Computed values

Q: What does rev-vdW-DF2 give for TiMoSe2Te2 (P3m1)?
A: The unit cell volume (6 atoms) is 141.4 Å³.

Q: What does OFR2 give for BaSrCaRuO6 (F-43m) (remark: not the ground state)?
A: The unit-cell volume (40 atoms) is 559.4 Å³ and the volume per atom is 13.98 Å³.

Task: estimate the PET-OMat-S (machine-learned potential) result for HfZrTiNi (I4/mmm).
Answer: volume of the unit cell (16 atoms) 287.3 Å³

Task: estimate the DFT-r2SCAN result for Nb2AlB2 (P4/mbm).
Answer: unit cell volume (10 atoms) 119.3 Å³ and volume per atom 11.93 Å³

Q: What does DFT-PBEsol give for ScNbGe4 (F222)?
A: The unit cell volume (Z = 4) is 398.4 Å³.

Task: estimate the DFT-HSE06 result for CeTi2O6 (P-31m).
Answer: volume of the conventional unit cell 107.5 Å³, number of formula units Z 1 and volume per atom 11.94 Å³

Task: estimate the SevenNet-0 (machine-learned potential) result for lead(II) oxide (PbO) (Fm-3m).
Answer: volume of the unit cell 146.8 Å³, number of formula units Z 4 and volume per atom 18.35 Å³

Q: What does SevenNet-0 (machine-learned potential) give for Li3CdIr4Rh4Al4 (P-43m)?
A: The cell volume is 219.6 Å³ and the number of formula units Z is 1.

Task: estimate the DFT-HSE06 result for ScPt2Zn (P4/mmm).
Answer: unit-cell volume (Z = 1) 63.81 Å³

Q: What does DFT-r2SCAN give for Ti2RuZn (Fm-3m)?
A: The unit cell volume (Z = 4) is 238.1 Å³.

Q: What does DFT-r2SCAN give for Nb5Ga13 (Cmmm)?
A: The cell volume is 571.7 Å³ and the number of formula units Z is 2.

Task: estimate the DFT-PBEsol result for Li2TaNbO6 (R-3).
Answer: unit-cell volume (hexagonal axes) 317.3 Å³ and number of formula units Z 3

Q: What does EAM (force field) give for ZrAg5 (P4/mmm)?
A: The volume of the unit cell (Z = 1) is 109.2 Å³ and the volume per atom is 18.20 Å³.

Q: What does DFT-PBEsol give for Zr2N (P42/mnm)?
A: The unit cell volume (6 atoms) is 94.37 Å³ and the volume per atom is 15.73 Å³.

Task: estimate the r²SCAN+rVV10 result for Rb2TaCl6 (I4/mmm).
Answer: unit cell volume 493.4 Å³, number of atoms in the cell 18 and volume per atom 27.41 Å³

Q: What does DFT-HSE06 give for ThHf2O6 (Pnma)?
A: The unit cell volume is 482.0 Å³ and the number of formula units Z is 4.

Task: estimate the r²SCAN+rVV10 result for In5As3S3 (Pmm2).
Answer: unit-cell volume (11 atoms) 307.8 Å³

Task: estimate the DFT-HSE06 result for V8Pt (I4/mmm).
Answer: unit cell volume 237.0 Å³ and number of atoms in the cell 18

Q: What does DFT-r2SCAN give for MgTiZn (P4/nmm)?
A: The conventional cell volume (Z = 2) is 104.9 Å³.

Task: estimate the DFT-PBEsol result for MgRuIrGa (F-43m).
Answer: conventional cell volume (Z = 4) 222.8 Å³

Q: What does OFR2 give for full-Heusler Ru2TiGe?
A: The cell volume V (16 atoms) is 218.2 Å³.

Q: What does r²SCAN+rVV10 give for Sc2CS (R-3m)?
A: The volume of the conventional unit cell (hexagonal axes) is 181.7 Å³, the number of atoms in the cell is 12 and the volume per atom is 15.14 Å³.

Q: What does DFT-PBEsol give for silver copper sulfide (AgCuS) (Cmcm)?
A: The unit-cell volume (Z = 4) is 211.3 Å³.

Task: estimate the PET-OMAD-S (machine-learned potential) result for Mg2ZrO4 (C2/m).
Answer: unit-cell volume 180.2 Å³ and number of atoms in the cell 14

Q: What does DFT-PBE give for germanium dioxide (GeO2) (I-43m)?
A: The volume of the conventional unit cell is 745.6 Å³ and the number of formula units Z is 12.

Q: What does PET-OMat-S (machine-learned potential) give for Au4SiP (R-3m)?
A: The unit cell volume (hexagonal axes) is 337.3 Å³ and the number of atoms in the cell is 18.

Q: What does DFT-PBEsol give for SnPbSi (P-3m1)?
A: The unit-cell volume (6 atoms) is 187.2 Å³.

Q: What does r²SCAN+D4 give for chromium germanium carbide MAX phase (P63/mmc)?
A: The unit cell volume is 92.80 Å³ and the number of formula units Z is 2.

Task: estimate the PET-MAD-S 1.6 (machine-learned potential) result for ScY4N5 (I4/m).
Answer: unit-cell volume (20 atoms) 282.2 Å³

Task: estimate the PBE+U result for Li3MnNi2O6 (C2/m).
Answer: unit cell volume (24 atoms) 212.9 Å³ and volume per atom 8.870 Å³

Q: What does DFT-PBEsol give for Ge5SnSe4Te2 (Pmm2)?
A: The unit cell volume (12 atoms) is 281.8 Å³.

Task: estimate the PBE+D3(BJ) result for SnZnSe2 (R3m).
Answer: unit cell volume (hexagonal axes, Z = 3) 322.0 Å³ and volume per atom 26.83 Å³